Simulation summary

When ZnNbF6 in Fm-3m is calculated with r²SCAN, the unit cell volume (32 atoms) is 511.4 Å³.
When SnP3 in R-3m is calculated with PET-MAD-S 1.6 (machine-learned potential), the unit cell volume (hexagonal axes, 24 atoms) is 500.7 Å³.
We ran MACE-MPA-0 (machine-learned potential) on Ni₂Pt₂Al₃Si₅ in Fmm2 and found that its unit cell volume is 731.2 Å³ and its number of atoms in the cell is 48.
We ran EAM (force field) on Zr8Co2FeNi in P422 (remark: doubtful: it relaxed to a cell whose proportions differ from the given one's by over 8%) and found that its unit cell volume is 216.5 Å³ and its number of formula units Z is 1.
We ran PBEsol on Fe6Cu3PdNi2 in P4/mmm and found that its unit cell volume is 137.9 Å³ and its number of atoms in the cell is 12.
We ran r²SCAN+rVV10 on CuMgF₆ in P1̄ and found that its unit cell volume is 87.36 Å³ and its number of formula units Z is 1.
We ran LDA on Ga₄AlAs₂N₃ in P1 and found that its unit cell volume (10 atoms) is 145.9 Å³ and its volume per atom is 14.59 Å³.
We ran PET-OMat-S (machine-learned potential) on In₄Al₃N₂As₅ in R3m and found that its unit cell volume (hexagonal axes, Z = 3) is 955.8 Å³ and its volume per atom is 22.76 Å³.
We ran PBEsol on B2 WMo and found that its unit cell volume is 30.98 Å³ and its number of atoms in the cell is 2.
When Ga₂WN₄ in R3̄ is calculated with r²SCAN, the unit cell volume (hexagonal axes, 126 atoms) is 1727 Å³ and the volume per atom is 13.71 Å³.
We ran r²SCAN on Hf₄Ta₂O₁₃ in Ima2 and found that its unit cell volume is 799.5 Å³ and its number of atoms in the cell is 76.
We ran r²SCAN+rVV10 on CaMgSn₂S₄ in R3̄m and found that its unit cell volume (hexagonal axes) is 539.8 Å³, its number of atoms in the cell is 24 and its volume per atom is 22.49 Å³.
We ran AM05 on RbKNaTaSe₄ in I4̄ and found that its unit cell volume is 554.0 Å³ and its number of atoms in the cell is 16.
We ran PBEsol on Y₆PtCu₂₃Zn₆ in P3m1 and found that its unit cell volume (36 atoms) is 516.6 Å³.
We ran r²SCAN+rVV10 on HfTaSe4 in C2/m and found that its unit cell volume is 282.6 Å³ and its number of formula units Z is 2.
When TlInBi2 in P4/mmm is calculated with LDA, the unit cell volume (4 atoms) is 115.3 Å³ and the volume per atom is 28.83 Å³.
We ran PET-OMat-S (machine-learned potential) on Rh3Te2 in R32 and found that its unit cell volume (hexagonal axes) is 307.3 Å³ and its number of formula units Z is 3.
When Ag₂SbGaSe₄ in C2 is calculated with r²SCAN, the unit cell volume (16 atoms) is 446.0 Å³.
When PtPb₄C₄Sn in P3m1 is calculated with PET-OMat-S (machine-learned potential), the unit cell volume is 202.0 Å³ and the number of formula units Z is 1.
We ran EAM (force field) on Co₄NiCu₅ in Cm and found that its unit cell volume (20 atoms) is 229.9 Å³.
When Hg₆SeTe₅ in Cm is calculated with Stillinger-Weber (force field), the unit cell volume (24 atoms) is 785.1 Å³ and the volume per atom is 32.71 Å³.
We ran PBEsol on Si₆C₅Ge in Cm and found that its unit cell volume (Z = 2) is 279.7 Å³ and its volume per atom is 11.65 Å³.
We ran BEEF-vdW on Fr₂WBr₆ in Fm3̄m and found that its unit cell volume is 1438 Å³ and its number of formula units Z is 4.
We ran PET-OMAD-S (machine-learned potential) on rock salt NaF in Fm3̄m and found that its unit cell volume (8 atoms) is 100.4 Å³.